Calculated properties

Ga3AlPAs3 in P3m1, trigonal by r²SCAN => cell volume 177.2 Å³, number of formula units Z 1, volume per atom 22.15 Å³
alpha′-NaV2O5 by r²SCAN => cell volume 194.8 Å³, number of atoms in the cell 16, volume per atom 12.17 Å³
KZn4(BO3)3 in P2/c by BLYP => cell volume 467.2 Å³, number of atoms in the cell 34
lanthanum calcium tin oxide (La2CaSnO6) in R-3, rhombohedral by SevenNet-l3i5 (machine-learned potential) => cell volume (hexagonal axes) 450.3 Å³, number of atoms in the cell 30, volume per atom 15.01 Å³